Computed values

Ag4TiS4 (I-42m) was studied in HSE06, where its unit cell volume equals 404.8 Å³, its number of formula units Z equals 2 and its volume per atom equals 22.49 Å³.
Within PBE+D3(BJ), α-OSn (P4/nmm, tetragonal) is found to have a unit cell volume (Z = 2) of 69.93 Å³.
Within LDA, CuPd2Sc3 (P4/mmm, tetragonal) is found to have a unit cell volume (6 atoms) of 99.68 Å³.
Within GGA-PBE, Cd2SSe (P6_3mc, hexagonal) is found to have a unit cell volume of 223.4 Å³ and a number of formula units Z of 2.
Within GGA-PBEsol, AlHPRb (P6_3mc, hexagonal) is found to have a volume of the unit cell of 170.7 Å³ and a number of formula units Z of 2.
Cu2Se3Ti (C2/m, monoclinic) was studied in r²SCAN, where its volume of the conventional unit cell (24 atoms) equals 469.0 Å³.
Within GGA-PBE, AuGdSn (P6_3mc, hexagonal) is found to have a cell volume of 146.5 Å³ and a number of formula units Z of 2.
TaNbMoRh (P4mm) was studied in r²SCAN, where its unit cell volume (4 atoms) equals 65.16 Å³.
Within PET-OMAD-S (machine-learned potential), AsB2In3Sb4 (R3m, rhombohedral) (remark: doubtful: the cell isn't fully relaxed) is found to have a conventional cell volume (hexagonal axes, 30 atoms) of 780.8 Å³.
Ba2HfS4 (I4/mmm, tetragonal) was studied in HSE06, where its cell volume equals 382.3 Å³ and its number of formula units Z equals 2.
Y6Pd2LiAg3 (I4mm) was studied in HISS, where its volume of the unit cell (24 atoms) equals 564.6 Å³.
Br2Cd3Se2 (P-4m2, tetragonal) was studied in r2SCAN+D4, where its volume of the conventional unit cell equals 215.0 Å³ and its number of atoms in the cell equals 7.
Co2Ru5 (C2/m, monoclinic) was studied in r²SCAN, where its volume of the unit cell equals 1796 Å³, its number of atoms in the cell equals 140 and its volume per atom equals 12.83 Å³.
MgPtScSi (P6_3mc, hexagonal) was studied in PET-MAD-S 1.6 (machine-learned potential), where its volume of the unit cell (8 atoms) equals 139.7 Å³.
Hf3N5V2 (Immm, orthorhombic) was studied in r²SCAN, where its cell volume equals 216.8 Å³, its number of atoms in the cell equals 20 and its volume per atom equals 10.84 Å³.
Fe5Ti (Cmmm, orthorhombic) was studied in r²SCAN, where its volume of the conventional unit cell equals 145.9 Å³ and its number of formula units Z equals 2.